Computed values

Task: estimate the r2SCAN result for Co<sub>3</sub>RuGa<sub>4</sub> (space group Pmmm).
Answer: total spin moment 0.00 μB per formula unit

Task: estimate the r2SCAN result for TcH (space group P6<sub>3</sub>/mmc).
Answer: total spin moment 0.00 μB per formula unit

Q: What does r²SCAN+U give for BaPbNiF<sub>6</sub> (space group P3)?
A: The total spin moment is 2.00 μB per formula unit.

Q: What does r²SCAN+rVV10 give for YFeF<sub>6</sub> (space group Fm-3m) (remark: other calculations of this phase find no net moment)?
A: The total spin moment is 5.00 μB per formula unit.

Q: What does r²SCAN+rVV10 give for Pb<sub>3</sub>SnTe<sub>4</sub> (space group R3m)?
A: The total spin moment is 0.00 μB per formula unit.

Task: estimate the r²SCAN+U result for CrWO<sub>3</sub>F<sub>3</sub> (space group P1).
Answer: total spin moment 0.00 μB per formula unit

Q: What does r²SCAN+rVV10 give for LiInGeO<sub>4</sub> (space group Pnma)?
A: The total spin moment is 0.00 μB per formula unit.

Q: What does r2SCAN give for BaHfSnTe5 (space group P21/m)?
A: The total spin moment is 0.00 μB per formula unit.